DFT results

DFT-r2SCAN gives β-LiAl a conventional cell volume of 255.2 Å³, a number of formula units Z of 8 and a volume per atom of 15.95 Å³. DFT-PBEsol predicts that rhombohedral intermetallic W$_{4}$Re (space group R$\bar{3}$m, no. 166) has a conventional cell volume (hexagonal axes, Z = 3) of 232.1 Å³. DFT-PBEsol gives LaZnGa (space group P63/mmc) a conventional cell volume of 134.6 Å³ and a number of formula units Z of 2. PBE+D3(BJ) gives ZrTe2 (space group P-3m1) a conventional cell volume (3 atoms) of 84.35 Å³ and a volume per atom of 28.12 Å³. PW91 predicts that orthorhombic cobalt nickel germanide (CoNiGe$_{2}$) (space group Pmn2$_{1}$, no. 31) has a conventional cell volume of 108.7 Å³ and a number of atoms in the cell of 8. DFT-PBEsol predicts that orthorhombic La$_{2}$Co$_{4}$Ge$_{3}$As (space group Amm2, no. 38) has a conventional cell volume (Z = 2) of 331.9 Å³. DFT-PBEsol gives trigonal MgZnSSe (space group P3m1, no. 156) a conventional cell volume of 89.88 Å³ and a number of formula units Z of 1. r²SCAN+D4 predicts that orthorhombic Al$_{4}$Sb$_{2}$Te$_{3}$ (space group Imm2, no. 44) has a conventional cell volume of 556.9 Å³ and a number of atoms in the cell of 18.